DFT results

We ran r²SCAN on Tl₂HgCdF₆ in C2/m, No. 12 and found that its E_hull is 20 meV/atom, its atomisation energy per atom is 3.09 eV/atom, its calculated density is 7.97 g/cm3 and its formation energy with SOC is -1.947 eV/atom.

We ran r²SCAN on Sc₄CN in P2/m, No. 10 and found that its (ρλ)_max (worst transport axis) is 21.3 ×10⁻¹⁶ Ω m².

When YInV2O8 in I-4m2 is calculated with r²SCAN, the average Bader charge of Y is 2.30 e, the average Bader charge of In is 2.11 e, the average Bader charge of V is 2.27 e and the average Bader charge of O is -1.12 e.

We ran r²SCAN on Ti₃CoPt₂ in P4/mmm, No. 123 and found that its calculated density is 11.1 g/cm3.